Compound, Space group, Theory, Result
strontium calcium sulfide SrCaS2, #123, PET-OMAD-S (machine-learned potential), volume of the conventional unit cell 98.40 Å³; number of formula units Z 1; volume per atom 24.60 Å³
FeCo2Pd2Pt, Amm2, r2SCAN, cell volume (12 atoms) 161.3 Å³
LaSnO2Br, #107, SevenNet-l3i5+D3(BJ) (machine-learned potential), unit cell volume 208.4 Å³; number of formula units Z 2; volume per atom 20.84 Å³
Zn2STe, #156, PET-MAD-S 1.6 (machine-learned potential), unit cell volume 287.0 Å³; number of formula units Z 3
lithium tantalum selenide LiTaSe3, #161, PBEsol, "cell volume V (hexagonal axes, Z = 6) 640.5 Å³"
intermetallic Y2Hf2Zr3Ti, #42, AM05, cell volume 744.3 Å³; number of formula units Z 4; volume per atom 23.26 Å³
Mg2CdN2, C2/m, SevenNet-l3i5 (machine-learned potential), cell volume V (20 atoms) 303.5 Å³; volume per atom 15.17 Å³
Ba2PaVO6, Fm-3m, HSE06, cell volume V (40 atoms) 590.4 Å³
Ca3SeTe2, #164, SevenNet-0 (machine-learned potential), unit cell volume (6 atoms) 184.8 Å³
Ag2BeSiSe4, I-4, HSE06, unit cell volume (Z = 2) 358.7 Å³
TiP-type zirconium monoarsenide, -, LDA, unit cell volume 156.5 Å³; number of formula units Z 4
AgHg2BSe4, #82, r²SCAN+rVV10, cell volume V (Z = 2) 379.7 Å³
BST 50/50, #123, PBE, conventional cell volume 126.7 Å³; number of atoms in the cell 10
rubidium germyl, #160, r2SCAN, cell volume V (hexagonal axes) 271.6 Å³; number of atoms in the cell 15
barium strontium tin sulfide Ba3SrSn2S8, #5, BEEF-vdW, cell volume (28 atoms) 859.5 Å³
In2HgTe2, P21/m, HSE06, cell volume V (10 atoms) 311.8 Å³